compound; space group; theory; result; observed
tetragonal Al1 Cu2 In1 S4; I-42m; DFT (r2SCAN); "maximum longitudinal piezoelectric coefficient e33* 0.25 C/m2; highest longitudinal piezoelectric charge constant d 2.9 pC/N; maximum piezoelectric strain constant in shear 6.2 pC/N; magnitude of the piezoelectric charge constant under hydrostatic pressure 0.0 pC/N; maximum g33 over all directions 34.1 mV m/N; maximum thickness-mode electromechanical coupling coefficient k_t² 0.5 %"; -
TiAu2; I4/mmm; DFT (r2SCAN); "a-axis length 3.435 angstrom; c 8.588 angstrom"; a = 3.43 Å